rVV10 run on W2VS5Te (P3m1) finished: net magnetic moment = 0.09 μB per atom
r²SCAN+rVV10 with HSE06 band edges run on SrCaSn(001) on a KLaS2(10-11) substrate finished: valence offset (film less substrate) = 3.14 eV, conduction offset (film less substrate) = 0.32 eV
N12 run on LaSb2O4Cl (P4/mmm) finished: volume = 16.3 Å³ per atom
r2SCAN run on Ra2MgF6 (I4/mmm) finished: energy above hull = 0.0 meV/atom, cohesive energy = 5.11 eV/atom, density = 6.91 g/cm³, formation energy with spin-orbit coupling = -4.006 eV/atom
r2SCAN run on Pt5GaSb (P4/mmm) finished: elastic constant (C11) = 264 GPa, elastic constant (C12) = 166 GPa, elastic constant (C13) = 172 GPa, elastic constant (C33) = 279 GPa, elastic constant (C44) = 82.9 GPa, elastic constant (C66) = 97.8 GPa
r2SCAN run on Pd2CuP (Pnma) finished: volume = 14.0 Å³ per atom
HSE06 + spin-orbit coupling run on KLi6TaO6 (R-3m), positive charge carriers (holes) finished: Seebeck coefficient at 600 K (doping 1e+18 per cm³) = 710 μV/K, Seebeck coefficient at 600 K (doping 1e+19 per cm³) = 513 μV/K, Seebeck coefficient at 600 K (doping 1e+20 per cm³) = 320 μV/K, Seebeck coefficient at 600 K (doping 1e+21 per cm³) = 170 μV/K
r²SCAN + spin-orbit coupling run on BaZnSbF (P4/nmm) (remark: The undoped crystal's own electrons and holes change the coefficient by 10 μV/K or more up to 10²⁰ per cm³ at 300 K, up to 10²⁰ at 600 K and up to 10²¹ at 900 K, and the second set's often at heavier doping and lower temperature too. Those values, of which some even have their sign reversed, hang on the overlap, and on giving electrons and holes the same relaxation time. r2SCAN can close a real gap) finished: undoped conductivity over relaxation time (300 K) = 19 ×10¹⁸ per Ω m s, undoped conductivity over relaxation time (600 K) = 24 ×10¹⁸ per Ω m s, undoped conductivity over relaxation time (900 K) = 28 ×10¹⁸ per Ω m s
LDA run on Nb4Ru (I4/m) (remark: doubtful: it includes the strain energy of another functional's geometry) finished: formation energy = -0.14 eV per atom
r2SCAN run on Sr6Nb2O11 (P1) finished: shear modulus = 49.1 GPa, Young's modulus = 127 GPa, Poisson ratio = 0.29, density = 5.03 g/cm³, hydrostatic bulk modulus = 98.3 GPa, universal anisotropy index = 0.15
r²SCAN+rVV10 run on Ge3Se4 (Pm) finished: volume = 25.5 Å³ per atom
rMS-RPBEl run on Si (C2/m), ε_biax = +2.4% in the (010) plane finished: calculated smallest direct gap = 1.265 eV [measured: unstrained Si (crystalline silicon, Fd-3m): smallest direct gap = 3.35 eV (E0' transition)]
r2SCAN run on V2MoMn (Fm-3m) finished: lattice constant a = 5.920 Å
r²SCAN+rVV10 run on CaMg5(CO3)(PO4)3(OH) (P-1) finished: field gradient Vzz (Ca) = -3.04 ×10²¹ V/m², field gradient's asymmetry (Ca) = 0.75, quadrupole coupling size (Ca) = 3.00 MHz, highest NQR line (Ca) = 0.604 MHz, field gradient Vzz (H) = 4.06 ×10²¹ V/m², field gradient's asymmetry (H) = 0.03
r²SCAN+U run on SrMgNiF6 (P-31c), for T = 300 K finished: frequency below which heat is carried (50%) = 58 cm-1, frequency below which heat is carried (90%) = 141 cm-1
r2SCAN run on NiO (P3m1) finished: lowest optical phonon at the zone centre (negative if imaginary) = -321.5 cm⁻¹
r²SCAN+rVV10 run on Sr3FeSn2O9 (P-3m1) finished: net magnetic moment = 0.27 μB per atom
r²SCAN with HSE06 band edges run on Sc3GaO6 (R-3), N_O defect, 18f site, fractional coordinates 0.03, 0.21, 0.4 finished: zero phonon line (electron capture at charge 0) = 4.03 eV
r2SCAN run on Ta (Pm-3n) finished: shear modulus = 69.9 GPa, Young's modulus = 188 GPa, Poisson ratio = 0.35, density = 16.2 g/cm³, hydrostatic bulk modulus = 206 GPa, universal anisotropy index = 0.13 [measured: Ta (Im-3m): shear modulus = 70 GPa, density = 16600 kg/m³ (at STP); Ta (bcc, Im-3m): Poisson's ratio = 0.34 (298 K), bulk modulus = 192 GPa (Vinet fit, Ar pressure medium, high-pressure XRD); Ta (body-centered cubic, Im-3m): Young's modulus = 186 GPa (298 K)]
r²SCAN+rVV10 run on Cs2PuBr6 (Fm-3m) finished: calculated least direct gap = 0.78 eV, calculated band gap with spin-orbit coupling = 0.88 eV
r2SCAN run on LaMg2Pt4Al (R-3m) finished: absorption of a small sphere in water (400 to 700 nm) = 21 μm²/μm³, absorption of a small sphere in water (700 to 1350 nm) = 3.4 μm²/μm³
r2SCAN run on CaLa2Mg3 (P4/mmm), dilute Sn solute (remark: it replaces Mg; with a chemical potential of -0.23 eV for the replaced atom) finished: heat of solution from its element = -1.81 eV
PBEsol run on Ag2MnZrSe4 (Fmm2) finished: density = 5.470 g/cm³, mean distance to the nearest neighbour = 2.520 Å, lattice constant a = 8.326 Å, lattice constant b = 8.337 Å, lattice constant c = 11.86 Å, mean distance from the Ag site to its 4 nearest neighbours = 2.602 Å
r2SCAN run on Pt7GaGe2 (I4/mmm) finished: volume = 15.9 Å³ per atom
r2SCAN run on BaLa5Sn3 (P63/mcm) finished: calculated band gap = 0.00 eV
r²SCAN's bands fitted to HSE06's (with spin-orbit coupling) run on TiFeIrAl (F-43m), temperature: 300, bands: hse06, carriers: electrons, doping: 19 finished: band gap of the bands used, in HSE06 with spin-orbit coupling = 1.55 eV
r2SCAN run on UO2(SeO4) (P21/c) finished: hole mass (at 3° from the normal to the ab plane) = 3.5 m_e, hole mass (along b) = 8.3 m_e, hole mass (at 3° from a) = 24 m_e
r2SCAN run on ZrIr2Si2 (P4/nmm) finished: mean Bader basin volume (Zr) = 14.1 Å³, mean Bader basin volume (Ir) = 23.4 Å³, mean Bader basin volume (Si) = 8.8 Å³
r²SCAN+rVV10 run on PdSeO3 (P2_1/m) finished: shear modulus = 13.8 GPa, Young's modulus = 35.9 GPa, Poisson ratio = 0.30, density = 5.16 g/cm³, hydrostatic bulk modulus = 28.7 GPa, universal anisotropy index = 7.8
r²SCAN + spin-orbit coupling run on CaZn2As2 (P-3m1), electrons in the conduction band (remark: The undoped crystal's own electrons and holes change the coefficient by 10 μV/K or more up to 10¹⁸ per cm³ at 900 K, and the second set's often at heavier doping and lower temperature too. Those values hang on the gap, and on giving electrons and holes the same relaxation time. r2SCAN usually makes a gap too narrow. HSE06 gives these bands a gap of 1.18 eV) finished: Seebeck coefficient at 900 K (doping 1e+18 per cm³) = -532 μV/K, Seebeck coefficient at 900 K (doping 1e+19 per cm³) = -421 μV/K, Seebeck coefficient at 900 K (doping 1e+20 per cm³) = -240 μV/K, Seebeck coefficient at 900 K (doping 1e+21 per cm³) = -96 μV/K
r²SCAN+U run on Ag5Cr2F12 (P-1) finished: density = 5.43 g/cm³, energy above competing phases = 12 meV/atom, states at Fermi level = 0.30 per eV per atom
r²SCAN+rVV10 run on Mg5TeSe4 (I-4m2), (1110) face, outermost layer Mg5TeSe4, subsurface Mg5TeSe4 finished: tensile surface stress averaged over directions = 0.1 N/m